According to PBEsol, Mo4Rh8Co3Ni intermetallic [Cm, no. 8] ((010) biaxial strain, ε = -1%) has a net moment of 0.1 μB/atom.
According to B3LYP, ordered CuZn2In0.125Al0.875S4 [I-42m, no. 121] has a net moment of 0.0 μB/atom.
At the r²SCAN-L level, Ru2NbGe [I4/mmm] shows a net moment of 0.0 μB/atom.
According to HSE06+D3, Ba8Sb2Se5 [I4/mmm] has a net moment of 0.0 μB/atom.
According to r2SCAN, FePSe [P21/c] has a net moment of 0.0 μB/atom.
According to WC, L10 FeNi has a net moment of 1.6 μB/atom. Experiment gives Fe0.5Ni0.5 (alloy, Fm-3m) a saturation moment per atom of 1.56 μB (single crystal, 300 K, disordered, volume magnetization).
According to r²SCANh, BaIr2O5 [P-1] has a net moment of 0.0 μB/atom.
At the r²SCAN+U+rVV10 level, BiFe3O6 [P63/mcm] shows a net moment of 0.0 μB/atom.
At the r²SCAN+U level, the potassium plutonium chloride K2PuCl5 [Pnma, no. 62] shows a net moment of 0.6 μB/atom.
At the HSE06 level, Ta3O6(BO3) [Imma, no. 74] shows a net moment of 0.0 μB/atom.
At the r²SCAN+rVV10 level, SnVSe2Te2 [P3m1] shows a net moment of 0.2 μB/atom.
According to r²SCAN+U, KFeP2O7 [P21/c, no. 14] has a net moment of 0.0 μB/atom.
According to r²SCAN+U+rVV10, (NH4)2TiF5 [Pnma] has a net moment of 0.1 μB/atom.
According to r²SCAN+U, the cesium uranium plutonium oxide CsUPuO6 [Imma, no. 74] has a net moment of 0.3 μB/atom.
At the r²SCAN+rVV10 level, Cs3Re2NCl10 [I4/mmm] shows a net moment of 0.0 μB/atom.
According to r²SCAN+U, the vanadium tungsten oxide V3W2O12 [Pbcn, no. 60] has a net moment of 0.2 μB/atom.
According to r²SCAN+rVV10, the calcium bismuth oxide CaBiO3 [R3, no. 146] has a net moment of 0.0 μB/atom.
According to sX-LDA, BaLuCuCoO5 [P4mm] (remark: doubtful: the run may have ended in a false, metastable or unconverged electronic or spin state) has a net moment of 0.4 μB/atom.
At the HSE06 level, MgLaMn2Al intermetallic [I-4m2, no. 119] (remark: doubtful: it relaxed to a cell whose proportions differ from the given one's by over 8%) shows a net moment of 1.8 μB/atom.
According to r2SCAN, the copper titanium oxide CuTi2O5 [C2/c, no. 15] has a net moment of 0.0 μB/atom.
At the r2SCAN level, RbK2GdV2O8 [P-3m1, no. 164] shows a net moment of 0.5 μB/atom.
At the r2SCAN level, LaNiBN [P4/nmm, no. 129] shows a net moment of 0.0 μB/atom.
At the AM05 level, Ti2Ge2O7 [C2/m, no. 12] (in the Ti2Si2O7 lattice) shows a net moment of 0.2 μB/atom.
According to r2SCAN, CsPt2Sn3 intermetallic [P-3m1, no. 164] has a net moment of 0.0 μB/atom.